Simulation summary

- Y2Rh2Zn3 (C2/m): DFT (r2SCAN) (remark: metallic, and in good metals electrons carry most of the heat) bulk modulus divided by modulus of rigidity 2.68, longitudinal sound velocity v_L 4.48 km s⁻¹, v_t 2.24 km s⁻¹, average speed of sound 2.51 km s⁻¹, Debye temperature T_D 284 K, minimum lattice thermal conductivity κ_min 0.72 W/mK
- SnGeVO6 (P42nm), at 300 K: r²SCAN+U lattice thermal conductivity along the a axis 15 W/mK, LTC along the b-axis 15 W/mK, lattice thermal conductivity along the c axis 18 W/mK
- SrMgAgZn2 (Imm2, orthorhombic): DFT (r2SCAN) EFG V_zz (Sr) 2.81 ×10²¹ V/m², Sr-site field-gradient asymmetry parameter 0.04, magnitude of C_Q(Sr) 20.7 MHz, highest Sr NQR frequency 3.46 MHz, EFG V_zz (Mg) -0.44 ×10²¹ V/m², Mg-site field-gradient asymmetry parameter 0.35
- Ba2NbSbO6 (Pmmn): r²SCAN shifted to the HSE06 gap real part of the refractive index for E ∥ a at 589 nm 2.23, n_b(589 nm) 2.32, RI at 589 nm (along c) 2.11